Calculated properties

With r2SCAN, we obtain for NaLi2Nb3N6 (space group C2/m) a splitting of the top two valence bands of 0.00 eV.

Calculations on Ti2Ca2BaH14 (space group I4/mmm) with r2SCAN yield a splitting of the top two valence bands of 0.74 eV.

Calculations on K4RbI5 (space group I4/mmm) with r²SCAN+rVV10 yield a splitting of the top two valence bands of 0.00 eV.

With r2SCAN, we obtain for V2NbKO8 (space group Pnma) a splitting of the top two valence bands of 0.00 eV.